Computed values

r2SCAN meta-GGA gives monoclinic ordered ZrGe0.5Si0.5 (P21/m) an EFG tensor eigenvalue Vzz for Ge of -5.27 ×10²¹ V/m², a Ge quadrupolar asymmetry parameter ηQ of 0.12, an absolute value of eQV_zz/h at the germanium nucleus of 25.0 MHz, a position of the highest-frequency peak in the germanium NQR spectrum of 4.16 MHz, an EFG tensor eigenvalue Vzz for Si of -2.45 ×10²¹ V/m² and a Si quadrupolar asymmetry parameter ηQ of 0.10.
r2SCAN meta-GGA gives BaY2Si6 (P6/mmm) an EFG tensor eigenvalue Vzz for Si of -2.17 ×10²¹ V/m² and a Si quadrupolar asymmetry parameter ηQ of 0.86.
r²SCAN shifted to the HSE06 gap with spin–orbit coupling predicts that Ba2SrPbSe4 (P2/m) has a computed absorption onset energy minus bandgap of 0.03 eV, a photon energy hν at the 10 per micron onset of direct absorption of 2.97 eV, an α_dir(589 nm) of 0.00 per μm and an ideal PCE at 0.5 μm absorber thickness (direct transitions only) of 11.1 %.
HSE06 hybrid DFT predicts that interstitial Mg in MgZn4O5 (P3m1) (remark: further charges may be stable) has an E(2+/+) - E_VBM of 2.50 eV, an E_CBM - E(2+/+) of 0.22 eV, an E(+/0) - E_VBM of 2.67 eV and a donor ionization energy (+/0) of 0.05 eV.
r²SCAN+rVV10 predicts that the (001) surface of CaMnBi2 (P4/nmm) (ending in half a plane of Bi over Ca) has an azimuthally averaged tensile surface stress of 1.1 N/m.
r²SCAN+rVV10 gives a neutral O vacancy (site 4 of 8) in MgZn7O8 (R3m) (48-atom cell, from the pure elements) (remark: doubtful: it includes the strain energy of another functional's geometry) a formation energy of 4.33 eV.
DFT (PBEsol) predicts that monoclinic HfZr2TiO8 (Pm) (at 1.5 GPa) has a frequency of the lowest Γ-point optical mode (negative values denote imaginary frequencies) of -45.12 1/cm, an average high-frequency dielectric constant of 3.412 and a directionally averaged long-wavelength refractive index of 1.847.
r²SCAN with spin–orbit coupling predicts that orthorhombic NbMnCoPt (Pmmm) has a spin part of the magnetisation of 0.59 T.
r²SCAN with spin–orbit coupling gives orthorhombic Li4Fe2O5 (Cmmm) a magnetocrystalline anisotropy coefficient of 0.23 MJ/m³ and a magnetic anisotropy energy (MAE) of 0.071 meV per magnetic atom.
r2SCAN meta-GGA gives monoclinic Sc3Pd2Au2 (C2/m) a modulus of rigidity of 33.7 GPa, an E of 92.1 GPa, a Poisson coefficient of 0.37, a density of 9.74 g/cm3, a hydrostatic bulk modulus of 114 GPa and a Ranganathan–Ostoja-Starzewski anisotropy index of 1.3.
r²SCAN and r²SCAN+rVV10 gives monoclinic Si2Te3S (Cm) a clamped-ion dielectric permittivity ε(∞) of 6.21, an ionic dielectric constant of 1.30, a refractive index (RI) of 2.49, a birefringence Δn of 0.626, a normal-incidence reflectance below the band gap of 0.183 and an electronic polarizability volume of 29.9 Å³ per formula unit.
r²SCAN+rVV10 gives monoclinic Na2SrPuBr8 (P2/m) a total magnetic moment per atom of 0.00 Bohr magnetons per atom.
r²SCAN shifted to the HSE06 gap predicts that tetragonal Na2UF8 (I4/mmm) has a photon energy hν at the 1 per micron onset of direct absorption of 4.82 eV, a computed absorption onset energy minus bandgap of 0.16 eV, a photon energy hν at the 10 per micron onset of direct absorption of 5.06 eV, an α_dir(589 nm) of 0.00 per μm and an ideal PCE at 0.5 μm absorber thickness (direct transitions only) of 0.0 %.
G0W0 from r²SCAN gives orthorhombic Sr2PdO3 (Immm) (start: r²SCAN) a minimum direct gap from r²SCAN-based G₀W₀ of 2.58 eV and a r2SCAN-based G0W0 direct–fundamental gap difference of 0.40 eV.
r2SCAN meta-GGA predicts that monoclinic Dy2W3O12 (dysprosium tungstate) (C2/c) (at 300 K) has a lattice contribution to the thermal conductivity of 1.9 W m⁻¹ K⁻¹, a lattice thermal conductivity without isotope scattering of 1.9 W m⁻¹ K⁻¹, a lattice thermal conductivity including grain-boundary scattering (100 nm grains) of 1.6 W m⁻¹ K⁻¹, a lattice heat diffusivity of 0.82 mm²/s, a volumetric heat capacity at constant volume of 2.29 MJ/(m³ K) and a heat-capacity-weighted anharmonic linewidth (% of frequency) of 2.7.
DFT (PBEsol) predicts that tetragonal BeMgCd2Te4 (P-42m) (-1.6% biaxial strain in the (001) plane) has a volume per atom of 30.2 A^3/atom.